DFT results

compound & symmetry & case & method & remark & surface energy per unit area [J/m2] \\
\hline
Sc$_5$MgAu$_6$ & Immm, No. 71 & (013) slab & r2SCAN+rVV10 & - & 1.5 \\
IrCo$_2$Ni$_2$Al$_5$ & P4mm, No. 99 & (110) slab, film thickness 6.1 Å & PBEsol & - & 2.1 \\
CdAlBiTe & Pmn2$_1$, No. 31 & (010) slab & r2SCAN+rVV10 & - & 0.3 \\
BaMgH$_4$ & Cmcm, No. 63 & (001) slab, a half-occupied layer of H termination above BaMgH & r2SCAN & - & 0.5 \\
Pb$_3$FeSn$_{12}$Te$_{16}$ & R3m, No. 160 & (02$\bar{2}$1) slab & r2SCAN+rVV10 & - & 0.3 \\
CuBiO$_3$ & Pnma, No. 62 & (100) slab, film thickness 6.6 Å & HISS & doubtful: it includes the strain energy of another functional's geometry & 0.3 \\
Ti5CoSb2 & I4/mcm & (210) surface & r2SCAN & - & 1.5 \\
Cu$_2$MoBr$_6$ & R$\bar{3}$, No. 148 & (0001) slab & r2SCAN+rVV10 & - & 0.1 \\
SiCO4 & I-4 & (001) surface & r2SCAN & may be polar & 1.0 \\
wurtz-stannite AgCd$_2$GaSe$_4$ & - & (010) slab, Se termination above Ag & r2SCAN+rVV10 & - & 0.5 \\
Hg$_6$Si$_2$O$_7$ & C2/m, No. 12 & (11$\bar{1}$) slab & r2SCAN & - & 0.4 \\
Ta$_2$V$_3$Si$_3$ & I4cm, No. 108 & (100) slab & r2SCAN & - & 2.8 \\
Ag4CuS2 & R-3m & (0001) surface, 14.2 Å film & vdW-DF3-opt2 & doubtful: it includes the strain energy of another functional's geometry & 0.3 \\
PrNiGe$_3$ & Cmmm, No. 65 & (101) slab, spin-unpolarized & r2SCAN & - & 1.2 \\
CoAlTe$_3$ & R3m, No. 160 & (11$\bar{2}$0) slab, spin-unpolarized & r2SCAN+rVV10 & - & 0.6 \\
Zn$_2$Ge$_3$O$_8$ & P4$_3$32, No. 212 & (110) slab, a half-occupied layer of Ge$_2$O$_4$ termination above 2 O & r2SCAN & - & 1.3 \\